First-principles data

Q: What does r²SCAN give for Pb2In2IBr5 (space group P1)?
A: The density is 4.90 g/cc and the cohesive energy is 2.71 eV per atom.

Q: What does r²SCAN give for KC2O3F3 (space group Cm)?
A: The density is 2.19 g/cc, the formation energy with respect to competing phases is 33 meV atom⁻¹ and the cohesive energy is 4.86 eV per atom.

Task: estimate the r²SCAN result for strontium aluminum tantalum oxide (SrAlTaO5) (space group C2/c).
Answer: density 5.87 g/cc, formation energy with respect to competing phases 9 meV atom⁻¹ and cohesive energy 6.76 eV per atom

Q: What does r²SCAN give for titanium beryllium aluminum silicide (Ti2BeAl4Si) (space group P4/mmm)?
A: The density is 3.43 g/cc, the formation energy with respect to competing phases is 115 meV atom⁻¹, the cohesive energy is 4.35 eV per atom and the electronic density of states at the Fermi level N(EF) is 0.39 per eV per atom.